Simulation summary

At the PBEsol level, VZn2Ge [P4/mmm] shows a volume of the conventional unit cell (Z = 1) of 55.05 Å³ and a volume per atom of 13.76 Å³.
At the r2SCAN+rVV10 level, the Nb-Mo compound Nb2Mo [I4/mmm, tetragonal] shows a volume of the conventional unit cell of 101.9 Å³ and a number of atoms in the cell of 6.
According to PET-OMat-S (machine-learned potential), the niobium nitride Nb4N5 [I4/m, tetragonal] has a volume of the conventional unit cell (Z = 2) of 207.7 Å³.
At the PBEsol level, the Ag-Zn-Sn compound Ag6ZnSn2 [Immm, orthorhombic] shows a volume of the conventional unit cell of 336.4 Å³ and a number of formula units Z of 2.
At the HSEsol level, zinc-blende ZnS [F-43m] shows a volume of the conventional unit cell of 154.3 Å³, a number of formula units Z of 4 and a volume per atom of 19.29 Å³.
At the GFN1-xTB (tight binding) level, the aluminum gallium phosphide Al2GaP3 [R3, rhombohedral] shows a volume of the conventional unit cell (hexagonal axes, 36 atoms) of 782.7 Å³.
According to PET-OMAD-S (machine-learned potential), the indium gallium aluminum nitride InGaAlN3 [Cc, monoclinic] has a volume of the conventional unit cell of 294.0 Å³ and a number of formula units Z of 4.
At the r2SCAN level, SnGe2SiO8 [Pmmm, orthorhombic] shows a volume of the conventional unit cell of 116.4 Å³, a number of formula units Z of 1 and a volume per atom of 9.696 Å³.
At the r2SCAN level, Cd2HgSe2Te [Imm2, orthorhombic] shows a volume of the conventional unit cell (Z = 2) of 372.6 Å³.
According to PET-OMat-S (machine-learned potential), Fe2Zr2CSi2 [C2/m, monoclinic] has a volume of the conventional unit cell (14 atoms) of 191.3 Å³ and a volume per atom of 13.66 Å³.
At the r2SCAN level, the thulium molybdenum silicide Tm2Mo3Si4 [P21/c, monoclinic] shows a volume of the conventional unit cell of 294.5 Å³ and a number of formula units Z of 2.
According to MACE-MPA-0 (machine-learned potential), the lanthanum indium gold oxide LaIn2AuO6 [P-1, triclinic] has a volume of the conventional unit cell (Z = 1) of 143.4 Å³.